Compound  Space group  Case  measured  Theory  Remark  Result
beryllium telluride (110) contacted by hafnium digermanide  -  -  -  r2SCAN with HSE06 band edges  this method failed a lab check: a barrier's change between two contacts on one III–V crystal; this method failed a lab check: a barrier's change between two nitrides or other such compounds on Si or Ge  Schottky barrier Φn 1.69 eV; Schottky barrier Φp 0.72 eV
Sn5IrBa  P4/mmm, #123  -  -  r2SCAN  -  reflectivity at 450 nm 58 %; reflectivity at 550 nm 58 %; reflectivity at 633 nm 57 %; reflectivity at 650 nm 57 %
SiO2  I41/amd, #141  -  SiO2 (quartz): refractive index 1.544 (at 589 nm, single tabulated index); SiO2 (α-quartz, P3121): exciton binding energy 0.6 eV (single crystal, approximate, absorption edge minus first exciton peak)  HSE06+BSE  -  lowest direct exciton binding energy 0.727 eV; refractive index at 589 nm including excitonic effects 1.738
Sb2SeS2  C2/m, #12  -  -  r2SCAN+rVV10  -  Bader partial charge averaged over Sb sites 1.14 e; Bader partial charge averaged over Se sites -0.73 e; Bader partial charge averaged over S sites -0.78 e
Fe0.78Nb0.1B0.12 metallic glass  -  -  -  r2SCAN  a learned potential made the glass  harmonic heat capacity at 500 K 0.440 J g⁻¹ K⁻¹; harmonic heat capacity at 600 K 0.446 J g⁻¹ K⁻¹
Cu4Mg2Ca3  C2/m, #12  -  -  r2SCAN  -  real dielectric function ε1(633 nm) -12; dielectric loss factor ε″ at 633 nm wavelength 7.4
Ir3Sc3Ge2Si  P-62m, #189  -  -  r2SCAN  -  Sc 3d partial density of states at the Fermi level per eV per Sc atom 0.29; Ir 5d partial density of states at the Fermi level per eV per Ir atom 0.25; Ge 4s partial density of states at the Fermi level per eV per Ge atom 0.004; Ge 4p partial density of states at the Fermi level per eV per Ge atom 0.097; Si 3p partial density of states at the Fermi level per eV per Si atom 0.21
VZnCu2S4  I-4, #82  on the lattice of Cu2ZnSnS4  -  r2SCAN  -  net magnetic moment μ 0.12 μB/atom
IrPt4Ni3Si4  Pm  -  -  BEEF-vdW  doubtful: it includes the strain energy of another functional's geometry  formation energy per atom -0.57 eV atom⁻¹
V3W2  Fmmm, #69  -  -  MACE-MPA-0 (machine-learned potential)  -  lowest ω_opt(Γ) (< 0 if imaginary) 94.15 cm^-1
Zn3AuPt2Zr3  P-62m, #189  -  -  r2SCAN  -  Zr 4d partial density of states at the Fermi level per eV per Zr atom 1.00; Pt 5d partial density of states at the Fermi level per eV per Pt atom 0.18; Au 5d partial density of states at the Fermi level per eV per Au atom 0.072; Zn 3d partial density of states at the Fermi level per eV per Zn atom 0.009
monoclinic RbCN  Cc  -  -  PBE0  -  theoretical band-gap energy 7.78 eV
C4H4O2  P21, #4  at 0.5 GPa  -  SOGGA11  -  CBM effective mass 2.39 m_0
chalcopyrite CdGeP2  I-42d, #122  carriers: holes  -  HSE06  -  smallest eigenvalue of the HSE06 hole effective mass tensor 0.22 m_0; HSE06 hole effective mass along the heaviest direction 0.45 m_0; assured valence-band density of states effective mass at the HSE06 level 0.34 m_0; Nv*K* for holes (HSE06) 1.0; assured hole Fermi surface complexity factor (HSE06) 1.0; HSE06 minimum direct VB1–VB2 splitting near the VBM 0.14 eV
1L-InSe/chromium(110)  -  -  -  r2SCAN+rVV10  the sheet didn't stay whole  unrelaxed work of separation W_sep 3.92 J/m^2; height of the monolayer above the substrate surface 1.94 angstrom; contact work function 5.04 eV; sheet-induced vacuum level shift 0.0678 eV
CoGe  Pnma, #62  -  -  r2SCAN  -  hole effective mass along [010] 0.36 m_0; hole effective mass along the c axis 0.41 m_0; effective mass of holes in the a direction 1.6 m_0